1. Ir₃Cu₅ (space group Cmm2): GGA-PBEsol cell volume (16 atoms) 202.4 Å³
2. Rb₃GdO₃ (space group I-43m): PBE+U conventional cell volume (56 atoms) 1502 Å³
3. Tb₃P₂S (space group Immm): r²SCAN cell volume (Z = 2) 270.1 Å³
4. K₂PbW₂O₈ (space group R-3m): r²SCAN+rVV10 conventional cell volume (hexagonal axes, 39 atoms) 639.2 Å³
5. Y5Ir4Ge10 (space group P4/mbm): r²SCAN conventional cell volume (Z = 2) 727.3 Å³
6. CsTlGe₂Br₆ (space group R3m): HSEsol unit cell volume (hexagonal axes) 1040 Å³, number of atoms in the cell 30
7. Co₂PtNi₈ (space group C2/m): GGA-PBEsol cell volume 238.8 Å³, number of atoms in the cell 22
8. PbTe (space group P-6m2): r²SCAN+rVV10 conventional cell volume 206.7 Å³, number of formula units Z 3, volume per atom 34.45 Å³